First-principles data

Crystal & Symmetry & Functional & Result \\
\hline
Nb2SSe & #187 & DFT-PBE & volume of the conventional unit cell 66.93 Å³; number of formula units Z 1; volume per atom 16.73 Å³ \\
Mo3CrAl2C2 & P3m1 & DFT (r2SCAN) & volume of the conventional unit cell (Z = 1) 101.4 Å³ \\
rock-salt YbS & Fm-3m & B3LYP & volume of the conventional unit cell (Z = 4) 193.5 Å³ \\
Ga2STe4 & #12 & rev-vdW-DF2 & volume of the conventional unit cell 411.3 Å³; number of atoms in the cell 14 \\
B2O6RbSb & #31 & hybrid DFT (HSE06) & volume of the conventional unit cell (20 atoms) 269.2 Å³ \\
Sr2AlTaO6 & C2/m & MACE-MPA-0 (machine-learned potential) & volume of the conventional unit cell (20 atoms) 242.9 Å³ \\
Bi2Mn2S5 & R-3m & DFT (r2SCAN) & volume of the conventional unit cell (hexagonal axes, Z = 3) 675.3 Å³ \\
KLiO3Ti & #63 & DFT (r2SCAN) & volume of the conventional unit cell 300.2 Å³; number of formula units Z 4 \\
ZrTiNbN3 & P3m1 & MACE-MPA-0 (machine-learned potential) & volume of the conventional unit cell 65.48 Å³; number of formula units Z 1 \\
GdOSi & #12 & DFT (r2SCAN) & volume of the conventional unit cell (Z = 4) 213.7 Å³ \\
CoGeMn & #62 & SevenNet-l3i5 (machine-learned potential) & volume of the conventional unit cell (12 atoms) 156.0 Å³; volume per atom 13.00 Å³ \\
RbSbSr & #129 & TM & volume of the conventional unit cell 267.7 Å³; number of atoms in the cell 6 \\
PbSi & #45 & HSE12s & volume of the conventional unit cell (16 atoms) 428.7 Å³; volume per atom 26.79 Å³ \\
NiPtRu2 & #99 & MS1 & volume of the conventional unit cell (Z = 1) 52.17 Å³; volume per atom 13.04 Å³ \\
WMoO4 & Pnc2 & DFT-PBEsol & volume of the conventional unit cell 129.6 Å³; number of formula units Z 2; volume per atom 10.80 Å³ \\
F6NiPt & #148 & SevenNet-l3i5 (machine-learned potential) & volume of the conventional unit cell (hexagonal axes, 24 atoms) 308.8 Å³ \\
ordered Se4I0.5Br0.5 & #1 & rev-vdW-DF2 & volume of the conventional unit cell 274.1 Å³; number of atoms in the cell 10 \\
AlN7Sc4Y2 & #107 & DFT-PBEsol & volume of the conventional unit cell (28 atoms) 332.9 Å³ \\
Ba2CeO6Pt & #225 & r2SCAN+U & volume of the conventional unit cell 600.8 Å³; number of atoms in the cell 40; volume per atom 15.02 Å³ \\
Mg5Se3 & #143 & r2SCAN+rVV10 & volume of the conventional unit cell 1703 Å³; number of formula units Z 10 \\
AgCaP & #194 & hybrid DFT (HSE06) & volume of the conventional unit cell (6 atoms) 126.1 Å³ \\
Sr2CoCu & R3m & DFT (LDA) & volume of the conventional unit cell (hexagonal axes, 12 atoms) 322.4 Å³ \\
rhombohedral GeSe & R3m & DFT (LDA) & volume of the conventional unit cell (hexagonal axes) 127.2 Å³; number of atoms in the cell 6 \\
Cu3Si & P4/mmm & DFT (LDA) & volume of the conventional unit cell (Z = 1) 45.48 Å³ \\
Ag2S4SnSr & #23 & DFT (r2SCAN) & volume of the conventional unit cell (Z = 2) 384.7 Å³ \\
AgCuHgSiTe4 & I-4 & DFT (r2SCAN) & volume of the conventional unit cell (Z = 2) 475.4 Å³ \\
Ti2VPd & Ama2 & DFT (r2SCAN) & volume of the conventional unit cell (Z = 4) 246.6 Å³ \\
As2Se3 & C2/m & DFT (LDA) & volume of the conventional unit cell 443.9 Å³; number of formula units Z 4 \\
Cu2HgS5Sc2 & #8 & DFT-PBEsol & volume of the conventional unit cell (Z = 2) 425.9 Å³ \\
CsMgN3O6 & #146 & DFT-PBEsol & volume of the conventional unit cell (hexagonal axes, 33 atoms) 443.7 Å³ \\
CoAu2Al2 & I4/mmm & DFT-PBEsol & volume of the conventional unit cell (10 atoms) 151.4 Å³ \\
antiperovskite InLa3N & - & DFT (r2SCAN) & volume of the conventional unit cell (Z = 1) 135.7 Å³; volume per atom 27.15 Å³ \\